Simulation summary

## GaAlP2 in R3m, on the lattice of InAlP2
DFT (PBEsol) results
hole conductivity effective mass (directional harmonic mean): 0.207 m_e